{"compound": "fluorite-type barium fluoride", "system": "biaxial ε∥ = -2%, (111) plane", "method": "B3LYP", "calculated direct gap Eg,dir [eV]": 9.308, "expt.": "unstrained BaF2 (fluorite, Fm-3m): smallest direct gap 11.0 eV (single crystal, Γ15-Γ1 interband transition, above exciton peak, reflection spectra)"}
{"compound": "Cs2PtI3F3", "space_group": "Fmm2", "method": "r2SCAN+D3(BJ)+SOC", "calculated direct gap Eg,dir [eV]": 0.995}
{"compound": "SnSi2Ge3", "space_group": "C222", "system": "biaxial ε∥ = -1%, (001) plane", "method": "HSE06@PBE", "calculated direct gap Eg,dir [eV]": 0.814}
{"compound": "PbBi2Te4", "system": "nanosheet, parallel-stacked bilayer, Te on top of Te", "method": "r2SCAN+rVV10", "calculated direct gap Eg,dir [eV]": 1.236}